DFT results

The P_Te–P_Te center in zinc-blende CdTe [F-43m, no. 216] was studied in HSE06, where its association energy (isolated defects minus complex) for P_Te^- + P_Te^- -> (P_Te-P_Te)^2- equals -0.32 eV.

Within HSE06, the V_O–V_O center in low quartz (SiO2) is found to have an association energy (isolated defects minus complex) for Fermi energy at mid-gap of 0.18 eV, an association energy (isolated defects minus complex) for Fermi energy at the conduction band edge of 0.56 eV and an association energy (isolated defects minus complex) for neutral defects of 0.18 eV.

Within HSE06, the W_Hf–Ba_Hf center in monoclinic HfO2 [P2_1/c, no. 14] is found to have an association energy (isolated defects minus complex) for Ba_Hf^- + W_Hf^2+ -> (Ba_Hf-W_Hf)^+ of 0.94 eV, an association energy (isolated defects minus complex) for Ba_Hf^2- + W_Hf^2+ -> (Ba_Hf-W_Hf)^0 of 1.43 eV, an association energy (isolated defects minus complex) for Ba_Hf^2- + W_Hf^+ -> (Ba_Hf-W_Hf)^- of 0.80 eV and an association energy (isolated defects minus complex) for Ba_Hf^2- + W_Hf^0 -> (Ba_Hf-W_Hf)^2- of 0.22 eV.

Within HSE06, the Sb_Si–Bi_Si center in diamond cubic Si [Fd-3m, no. 227] is found to have an association energy (isolated defects minus complex) for Fermi energy at the valence band edge of -0.50 eV, an association energy (isolated defects minus complex) for Fermi energy at mid-gap of -0.50 eV, an association energy (isolated defects minus complex) for Fermi energy at the conduction band edge of 0.09 eV and an association energy (isolated defects minus complex) for neutral defects of 0.09 eV.

Within PBE0, Mg on Zn's site next to N on O's site in wurtzite ZnO [P63mc] is found to have an association energy (isolated defects minus complex) for Mg_Zn^0 + N_O^0 -> (Mg_Zn-N_O)^0 of -0.17 eV and an association energy (isolated defects minus complex) for Mg_Zn^0 + N_O^- -> (Mg_Zn-N_O)^- of -0.34 eV.

Within HSE06, Ca on Zr's site next to Ta on Zr's site in monoclinic ZrO2 [P21/c] (remark: the host may rearrange around Ca_Zr–Ta_Zr(+1); the host may rearrange around Ca_Zr(0)) is found to have an association energy (isolated defects minus complex) for Fermi level at the host's own trapped hole's level of 0.18 eV.

Within HSE06, the F_i–La_Ca center in CaF2 [Fm-3m, no. 225] (remark: the host may rearrange around F_i(+1)) is found to have an association energy (isolated defects minus complex) for Fermi level at the host's own trapped hole's level of -0.24 eV.

Within HSE06, the V_S–Cl_S center in zinc-blende ZnS is found to have an association energy (isolated defects minus complex) for Cl_S^+ + V_S^2+ -> (Cl_S-V_S)^3+ of -0.85 eV and an association energy (isolated defects minus complex) for Cl_S^+ + V_S^0 -> (Cl_S-V_S)^+ of 0.20 eV.